First-principles data

PET-OMAD-S (machine-learned potential) gives InGaPBi (#17) a unit cell volume (Z = 2) of 224.9 Å³. hybrid DFT (HSE06) gives AuCu2Sn4 (C2/m) a unit cell volume of 296.0 Å³ and a number of formula units Z of 2. hybrid DFT (HSE06) gives BaGd2Se3 (#12) a volume of the unit cell of 332.6 Å³ and a number of formula units Z of 2. DFT (r2SCAN) predicts that Ge2Si7C3 (#8) has a volume of the unit cell of 361.8 Å³ and a number of atoms in the cell of 24. hybrid DFT (HSE06) gives Ba2Ga2O5 (#12) a volume of the conventional unit cell (18 atoms) of 270.0 Å³ and a volume per atom of 15.00 Å³. BEEF-vdW predicts that FeCo2Ga (Fm-3m) has a unit cell volume (Z = 4) of 188.5 Å³. PET-OMat-S (machine-learned potential) predicts that MgCoO2 (#31) (remark: not the ground state) has a volume of the unit cell of 98.09 Å³, a number of formula units Z of 2 and a volume per atom of 12.26 Å³. PET-OMAD-S (machine-learned potential) gives NaAlS2 (#115) a unit-cell volume of 90.54 Å³, a number of atoms in the cell of 4 and a volume per atom of 22.63 Å³.